Computed values

compound	space group	functional	result
Ag3Sn	I4/mmm	r2SCAN	average atomic basin volume of silver from Bader analysis 18.2 Å³; average atomic basin volume of tin from Bader analysis 20.8 Å³
WTaAgO₆	P-31c, trigonal	r2SCAN	density of states effective mass for electrons 3.5 m0; effective density of states in the conduction band at 300 K 1.6e+20 cm⁻³; gap to the next-higher conduction band 0.05 eV; hole mass 1.3 m0; m*_DOS,h 3.0 m0; effective valence band density of states (300 K) 1.3e+20 cm⁻³
MnCuRb₂Se₄	Fddd, orthorhombic	HSE06	calculated lowest direct bandgap 0.40 eV
Al₃Ir₂Ti	Pmc2₁, orthorhombic	r2SCAN	imaginary part of the interband dielectric function at 3 eV 16; imaginary part of the interband dielectric function at 5 eV 13